Al3Co2 (P-3m1) by AM05 -> wavenumber of the lowest-lying optical phonon at the Brillouin zone centre (negative if imaginary) 203.3 1/cm
CaZnSi2O6 clinopyroxene, interstitial H atom (H(i)), at the chemical potential limit most favorable to the defect by r2SCAN with HSE06 band edges -> formation energy at the VBM for charge state +1 -1.87 eV, formation energy at the VBM for charge state -1 6.95 eV